Computed values

crystal & symmetry & functional & result \\
\hline
YOsB2 & Pnma & DFT (r2SCAN) & total spin moment per formula unit 0.00 μB \\
V2S3 & P-1 & DFT (r2SCAN) & total spin moment 0.00 μB/formula unit \\